Laboratory data

RbOs2O6 (Fd-3m, β-pyrochlore, approximate) | measured | Sommerfeld coefficient 39.96 mJ/(mol K²)
LaNi4Cu (polycrystal) | measured | Sommerfeld coefficient 31.8 mJ/(mol K²)
Cr | measured | Sommerfeld coefficient 1.42 mJ/(mol K²)
CeRhSi3 (I4mm, BaNiSn3 type) | measured | Sommerfeld coefficient 110 mJ/(mol K²)